| Compound | Symmetry | Functional | ΔHf [eV atom⁻¹] |
|---|---|---|---|
| CoO2Rb | Ima2, no. 46 | r²SCAN+rVV10 | -1.45 |